Calculated properties

Calculations on scandium nickel phosphide (ScNi8P2) (C2/m) with DFT-r2SCAN yield an energy width ΔE of the hyperbolic window of 0.00 eV and a mean imaginary part of the interband dielectric function from 800 to 2500 nm of 50.
Calculations on Sc3AgGa12 intermetallic (P4/mmm) with DFT-r2SCAN yield an energy width ΔE of the hyperbolic window of 0.00 eV and a mean imaginary part of the interband dielectric function from 800 to 2500 nm of 70.
With DFT-r2SCAN, we obtain for PrAu2In4 intermetallic (Pnma) an energy width ΔE of the hyperbolic window of 0.00 eV and a mean imaginary part of the interband dielectric function from 800 to 2500 nm of 44.
With DFT-r2SCAN, we obtain for NiRhGa2 intermetallic (P4/mmm) an energy width ΔE of the hyperbolic window of 0.00 eV and a mean imaginary part of the interband dielectric function from 800 to 2500 nm of 28.
With DFT-r2SCAN, we obtain for barium palladium indium germanide (BaPd2InGe) (P4/nmm) an energy width ΔE of the hyperbolic window of 0.00 eV and a mean imaginary part of the interband dielectric function from 800 to 2500 nm of 35.
Calculations on barium calcium silicide (BaCaSi4) (Pbam) with DFT-r2SCAN yield an energy width ΔE of the hyperbolic window of 0.00 eV and a mean imaginary part of the interband dielectric function from 800 to 2500 nm of 42.
With DFT-r2SCAN, we obtain for Ta3Nb2W4 intermetallic (C2/m) an energy width ΔE of the hyperbolic window of 0.00 eV and a mean imaginary part of the interband dielectric function from 800 to 2500 nm of 36.
Calculations on Li2Ca2Ta3O10 (I4/mmm) with DFT-r2SCAN yield an energy width ΔE of the hyperbolic window of 1.08 eV and a mean imaginary part of the interband dielectric function from 800 to 2500 nm of 1.6.